| formula | symmetry | method | remark | result |
|---|---|---|---|---|
| ordered BeZn1.5Cd0.5SeSTe | #1 | r²SCAN+SOC | - | unit cell volume 268.0 Å³; number of atoms in the cell 12; volume per atom 22.33 Å³ |
| Bi2FeMoO7 | Cc | r²SCAN+rVV10 | - | cell volume V (44 atoms) 588.7 Å³ |
| IrWO5 | #38 | PBE | - | unit-cell volume (Z = 2) 186.2 Å³; volume per atom 13.30 Å³ |
| LaGa2 | #191 | r²SCAN | - | cell volume V 72.03 Å³; number of formula units Z 1 |
| Ag4Cu2Sn2SOTe6 | Cm | r²SCAN | - | volume of the conventional unit cell 862.9 Å³; number of atoms in the cell 32 |
| MgZnSeTe | #160 | vdW-DF-cx | - | unit cell volume (hexagonal axes) 331.5 Å³; number of formula units Z 3 |
| Zr3TiS8 | P-43m | PBEsol | - | unit cell volume (12 atoms) 234.4 Å³ |
| H3PO4 | P21/c | r²SCAN+D3 | - | cell volume V 305.9 Å³; number of atoms in the cell 32 |
| CrCo8 | I4/mmm | SevenNet-0 (machine-learned potential) | - | volume of the conventional unit cell 192.1 Å³; number of atoms in the cell 18 |
| CaYAu2Zn2 | #12 | HSE06 | - | volume of the unit cell (12 atoms) 263.4 Å³ |
| Fe5GeO8 | F-43m | r²SCAN | - | conventional cell volume (Z = 4) 586.3 Å³; volume per atom 10.47 Å³ |
| Ag3Sn4Se8 | #12 | r²SCAN | - | cell volume 734.1 Å³; number of atoms in the cell 30 |
| Ta2Ti3C2N3 | #156 | PBEsol | - | unit-cell volume (10 atoms) 103.2 Å³ |
| Mg4Se3S | #221 | LDA | - | volume of the conventional unit cell 154.9 Å³; number of formula units Z 1 |
| LiRh7O12 | R3 | r²SCAN | - | volume of the unit cell (hexagonal axes) 622.2 Å³; number of atoms in the cell 60 |
| Zr4Ir4Sn3 | #215 | r²SCAN | - | unit cell volume 250.9 Å³; number of atoms in the cell 11; volume per atom 22.81 Å³ |
| Nb4In2CN | #164 | r²SCAN | - | unit cell volume (8 atoms) 125.6 Å³ |
| InCrO3 | R-3 | r²SCAN | - | conventional cell volume (hexagonal axes, Z = 6) 335.4 Å³ |
| WNiSi2 | #123 | MACE-MPA-0 (machine-learned potential) | - | unit cell volume 51.01 Å³; number of formula units Z 1 |
| FeCoNi | #156 | MACE-MPA-0 (machine-learned potential) | - | unit cell volume 33.94 Å³; number of atoms in the cell 3; volume per atom 11.31 Å³ |
| V2Ru2PtAu3 | Fmmm | r²SCAN | doubtful | volume of the unit cell (32 atoms) 487.6 Å³ |
| LaCdPO | #166 | HSE06 | - | unit cell volume (hexagonal axes, Z = 6) 487.9 Å³; volume per atom 20.33 Å³ |
| Nb4W2PtCu | #166 | PBEsol | - | cell volume V (hexagonal axes) 387.3 Å³; number of atoms in the cell 24 |
| BaSr3Pt5 | #189 | r²SCAN | - | volume of the unit cell 223.4 Å³; number of formula units Z 1 |
| Li2AuSb | #216 | r²SCAN | - | unit-cell volume 281.6 Å³; number of formula units Z 4 |
| Y3AgZn2 | #123 | HSE06 | - | unit cell volume (Z = 1) 140.6 Å³ |
| 1T-PtS2 | - | optB88-vdW | - | unit-cell volume 57.40 Å³; number of formula units Z 1 |
| Zr6FeS2 | #189 | LAK | - | volume of the conventional unit cell 171.7 Å³; number of atoms in the cell 9 |
| Hf6Al2O | #139 | r²SCAN | - | unit-cell volume (Z = 2) 333.4 Å³ |
| TiCu2Pt | #225 | PBEsol | - | volume of the conventional unit cell (16 atoms) 211.9 Å³; volume per atom 13.24 Å³ |
| Ta2WGe6 | #21 | LDA | - | unit-cell volume 273.4 Å³; number of formula units Z 2; volume per atom 15.19 Å³ |
| Hf2TiPd4P4 | #6 | r²SCAN | - | volume of the unit cell 176.9 Å³; number of atoms in the cell 11 |